Simulation summary

[r²SCAN] GeSe2 (germanium diselenide) in Pa-3 (remark: doubtful): N(E) within ~0.4 eV of EF = 0.313 states/eV per atom
[HSE06] ZB gallium arsenide, pair made of a B-on-Ga substitution and a Se-on-As substitution (B_Ga–Se_As): association energy (positive means attraction) for Fermi level at the valence band maximum = -0.24 eV, association energy (positive means attraction) for Fermi level in the middle of the gap = -0.24 eV, association energy (positive means attraction) for Fermi level at the conduction band minimum = -0.24 eV, association energy (positive means attraction) for neutral pair from neutral constituents = -0.24 eV